DFT results

Q: What does SevenNet-0 (machine-learned potential) give for Y2CoMnCSi2 [Cm, monoclinic]?
A: The volume of the conventional unit cell is 222.2 Å³ and the number of formula units Z is 2.

Q: What does DFT (r2SCAN) give for Ta7IrGa2 [P2/m, monoclinic]?
A: The volume of the conventional unit cell is 504.6 Å³, the number of atoms in the cell is 30 and the volume per atom is 16.82 Å³.

Task: estimate the DFT-PBEsol result for Ti3NbCN3 [R3m, rhombohedral].
Answer: volume of the conventional unit cell (hexagonal axes) 234.1 Å³, number of formula units Z 3 and volume per atom 9.755 Å³

Q: What does CHGNet 0.3.0 (machine-learned potential) give for ε-Ti2N [P42/mnm]?
A: The volume of the conventional unit cell (6 atoms) is 73.97 Å³.

Q: What does r2SCAN+rVV10 give for La3BiTe6 [Cmc21]?
A: The volume of the conventional unit cell is 1484 Å³ and the number of atoms in the cell is 40.

Q: What does hybrid DFT (HSE06) give for Sr2LaTa3O11 [Immm, orthorhombic]?
A: The volume of the conventional unit cell is 487.6 Å³ and the number of atoms in the cell is 34.

Task: estimate the r2SCAN+rVV10 result for Th4SiAs3 [P2/c].
Answer: volume of the conventional unit cell 434.1 Å³ and number of formula units Z 2

Task: estimate the DFT-PBEsol result for LaPt2As2 [I4/mmm, tetragonal].
Answer: volume of the conventional unit cell (10 atoms) 197.3 Å³

Q: What does DFT-PBEsol give for B3 MgSe?
A: The volume of the conventional unit cell (8 atoms) is 209.2 Å³.

Task: estimate the hybrid DFT (HSE06) result for ScCuAlSn [Pmmm, orthorhombic].
Answer: volume of the conventional unit cell 72.04 Å³ and number of atoms in the cell 4

Task: estimate the hybrid DFT (HSE06) result for Cu3VSe2S2 [Cmm2, orthorhombic].
Answer: volume of the conventional unit cell 343.4 Å³ and number of formula units Z 2

Q: What does SevenNet-l3i5 (machine-learned potential) give for Hg5STe4 [R3m]?
A: The volume of the conventional unit cell (hexagonal axes) is 1048 Å³, the number of atoms in the cell is 30 and the volume per atom is 34.94 Å³.